Computed values

crystal & symmetry & functional & result \\
\hline
AlSc$_{2}$K$_{3}$Se$_{6}$ & C2/m & HSE06 & calculated smallest direct band-gap energy E$_{g}$,dir 2.68 eV; calculated electronic band gap E$_{g}$ with SOC included 2.09 eV; calculated SOC-corrected minimum direct gap 2.54 eV \\
TaLi$_{5}$O$_{5}$ & C2/c & GW (G0W0@r2SCAN) & calculated smallest direct band-gap energy E$_{g}$,dir 6.46 eV; renormalisation factor Z at the valence-band maximum 0.78; QP weight at the CBM 0.86; calculated electronic band gap E$_{g}$ with SOC included 6.39 eV; calculated SOC-corrected minimum direct gap 6.46 eV \\
Cs2CaCdBr6 & P-3m1 & r2SCAN+rVV10 & calculated smallest direct band-gap energy E$_{g}$,dir 3.83 eV \\
WVSe$_{2}$S$_{2}$ & P-6m2 & HSE06 & calculated smallest direct band-gap energy E$_{g}$,dir 1.26 eV \\